NiAgF₅ in C2/c | r2SCAN+U | net moment per formula unit 0.00 μB
Sn₈RuLa₄ in Pmm2 | r2SCAN | net moment per formula unit 0.00 μB
HgZr₂N in P6₃/mmc | r2SCAN | net moment per formula unit 0.00 μB
Y3Ni2MnAl3 in P-62m | r2SCAN (remark: another spin order may be lower) | net moment per formula unit 3.51 μB
BaMnO2 in Cmcm | HSE06 (remark: other calculations of this phase find no net moment) | net moment per formula unit 3.87 μB
ZrCoLi₂O₄ in I4̄m2 | r2SCAN | net moment per formula unit 0.00 μB
Pb₇Gd₃ in Cmmm | r2SCAN (remark: another spin order may be lower) | net moment per formula unit 21.52 μB
Co₃Hf in R3̄m | r2SCAN+rVV10 | net moment per formula unit 2.90 μB